DFT-r2SCAN run on Al1 B2 P2 Sb1 [P3m1, #156] finished: volume of the conventional unit cell (Z = 1) = 100.9 Å³
optB88-vdW run on rock-salt SnTe [Fm-3m] finished: unit-cell volume = 274.6 Å³, number of atoms in the cell = 8
MACE-MPA-0 (machine-learned potential) run on rutile GeO₂ finished: unit cell volume = 58.37 Å³, number of formula units Z = 2
DFT-PBE run on Al1 B2 In1 N4 [P3m1, #156] finished: volume of the conventional unit cell = 75.36 Å³, number of formula units Z = 1
DFT-PBE run on As1 Ca1 Cd1 Cl1 [P6̄m2, #187] finished: cell volume = 117.7 Å³, number of atoms in the cell = 4, volume per atom = 29.43 Å³
DFT-r2SCAN run on Al4 Cu1 Mn3 [Pmmm, #47] finished: conventional cell volume = 108.1 Å³, number of atoms in the cell = 8, volume per atom = 13.51 Å³
DFT-r2SCAN run on RbCuCl2F [C2/c] finished: unit cell volume = 472.8 Å³, number of formula units Z = 4, volume per atom = 23.64 Å³
DFT-r2SCAN run on Al1 H6 Li2 Na1 [C2/c, #15] finished: cell volume (40 atoms) = 362.8 Å³, volume per atom = 9.070 Å³
DFT-r2SCAN run on K2NiF4-type Ca2GeO4 [I4/mmm] finished: volume of the unit cell = 163.0 Å³, number of formula units Z = 2
PET-MAD-S 1.6+D3(BJ) (machine-learned potential) run on C₅H₅NTe₃ [P1̄, #2] finished: volume of the unit cell (Z = 2) = 413.9 Å³
PBE+D3(BJ) run on TiReSSe3 [P3m1] finished: unit cell volume (6 atoms) = 118.0 Å³
DFT-r2SCAN run on RuOs3Si4 [R3] finished: conventional cell volume (hexagonal axes) = 320.9 Å³, number of atoms in the cell = 24
PET-MAD-S 1.6 (machine-learned potential) run on Mg1 O1 [Fm3̄m, #225] finished: volume of the unit cell = 74.23 Å³, number of formula units Z = 4
r²SCAN+rVV10 run on C₁₄H₂₀N₂S₂ [P2₁/c, #14] finished: unit cell volume (Z = 2) = 684.0 Å³, volume per atom = 9.000 Å³
optB88-vdW run on zincblende InAs [F4̄3m, #216] finished: unit cell volume (8 atoms) = 234.6 Å³, volume per atom = 29.33 Å³
rev-vdW-DF2 run on TaPd2Cu [I4/mmm] finished: volume of the conventional unit cell (8 atoms) = 117.6 Å³, volume per atom = 14.70 Å³
r²SCAN+D4 run on Nb1 O5 V1 [P2₁/m, #11] finished: unit cell volume = 182.0 Å³, number of formula units Z = 2
DFT-PBEsol run on WIr3O8 [R-3] finished: cell volume V (hexagonal axes) = 353.4 Å³, number of atoms in the cell = 36
DFT-PBE run on Hg2 S1 Se1 [P4̄m2, #115] (remark: doubtful) finished: volume of the conventional unit cell = 115.6 Å³, number of formula units Z = 1, volume per atom = 28.89 Å³
r²SCAN+rVV10 run on Cs2 Ni3 S4 [Fddd, #70] finished: volume of the conventional unit cell = 1697 Å³, number of formula units Z = 8
DFT-r2SCAN run on wurtzite-stannite Li₂CdGeS₄ finished: cell volume V (16 atoms) = 341.3 Å³, volume per atom = 21.33 Å³
PET-OMat-S (machine-learned potential) run on Fe2 Ir1 Pd1 [P4/mmm, #123] finished: conventional cell volume (4 atoms) = 53.92 Å³
DFT-r2SCAN run on fluorite-type SrCl₂ finished: conventional cell volume = 342.6 Å³, number of formula units Z = 4
MACE-MPA-0 (machine-learned potential) run on Mo3Fe3N [Fd-3m] (remark: not the ground state) finished: conventional cell volume = 1345 Å³, number of formula units Z = 16
PET-OMAD-S (machine-learned potential) run on Pb2 S1 Se3 Sn2 [P4mm, #99] finished: cell volume = 213.8 Å³, number of formula units Z = 1
r²SCAN+SOC run on BaPdSn2 [Cmcm] finished: unit cell volume = 449.1 Å³, number of formula units Z = 4
PBE+U run on Cd1 Te2 Zn1 [P3m1, #156] finished: unit-cell volume = 392.8 Å³, number of formula units Z = 3, volume per atom = 32.74 Å³
DFT-r2SCAN run on Pt2 Sn1 U2 [P4₂/mnm, #136] finished: unit cell volume (Z = 4) = 451.0 Å³
DFT-r2SCAN run on Ga2 Ir2 Mn1 Pd1 Ti2 [P4̄m2, #115] finished: unit cell volume (8 atoms) = 111.8 Å³
r²SCAN+U run on O7 V3 Zn1 [Pnma, #62] finished: unit cell volume (44 atoms) = 535.9 Å³
DFT-PBE run on As1 Ga3 In1 N3 [P3m1, #156] finished: volume of the unit cell = 124.0 Å³, number of formula units Z = 1
DFT-r2SCAN run on FeNiSi4 [I41/amd] finished: cell volume V = 306.0 Å³, number of formula units Z = 4, volume per atom = 12.75 Å³